Calculated properties

Within r2SCAN+rVV10, Tm(SeO3)Cl (Pnma) is found to have an enthalpy of formation of -2.30 eV/atom.

The (10-11) surface of Hf2OsC (R-3m) was studied in r²SCAN, where its vacuum work function equals 3.75 eV.

Cu2Ta4O11 (C2/c) (compare: mixture) was studied in DFT-LDA, where its volume in the local-density approximation equals 11.92 A^3/atom and its formation energy in the local density approximation equals -2.670 eV/atom.

Within r²SCAN, NaTi3N4 (R-3m) is found to have an orientationally averaged coefficient of linear thermal expansion α_L at room temperature from fully quasiharmonic r²SCAN calculations of 12.9 ×10⁻⁶ K⁻¹, a percentage of the positive CTE contribution offset by negative-Grüneisen modes at room temperature (r2SCAN) of 0.00 %, a lowest linear thermal expansion coefficient in any direction at room temperature (r2SCAN) of 11.5 ×10⁻⁶ K⁻¹ and a largest principal thermal expansion coefficient at room temperature calculated with r2SCAN of 12.1 ×10⁻⁶ K⁻¹.

C4H10N4O2 (P21/c) was studied in r2SCAN+rVV10, where its enthalpy of formation equals -0.24 eV/atom.

a film of tetragonal TiAl3 (112) on rhombohedral Ga2O3 (01-12) was studied in r2SCAN+rVV10 with HSE06 band edges (remark: this method failed a lab check: a barrier's change between two metals on one substrate), where its n-type SBH equals 0.75 eV and its p-type SBH equals 3.88 eV.

Within HSE, KPbCo2Cl8 (R-3) is found to have a calculated band gap of 0.00 eV.

FeSnSbO6 (P42nm) was studied in r2SCAN+U, where its dν/dP of the highest-wavenumber mode equals 5.9 cm-1/GPa, its Gruneisen parameter of the highest phonon mode equals 1.56, its γ_min for phonon modes with ω ≥ 50 cm-1 equals -5.4 and its volumetric elastic modulus equals 205 GPa.

Within HSE, O_Bi in BaMg5Bi4 (P-3m1) (site 2d at 1/3 2/3 0.4) is found to have a trap level E_t − E_v (0/+1) of 0.48 eV, a trap depth E_c − E_t (0/+1) of 0.11 eV, a trap level E_t − E_v (−1/0) of 0.53 eV and a trap depth E_c − E_t (−1/0) of 0.06 eV.

Within r²SCAN, Fe4RhPt4B (P1) is found to have an enthalpy of formation of -0.17 eV/atom.

a bilayer with MgCl2 on top of WTe2 was studied in r2SCAN+rVV10 with HSE06 band edges, where its electron barrier from WTe2 into MgCl2 equals 1.77 eV.

Si on Al's site in AgCd2AlTe4 (I-42m) was studied in r2SCAN+rVV10 with HSE06 band edges, where its emission FWHM at room temperature for hole capture in charge state 0 equals 0.29 eV.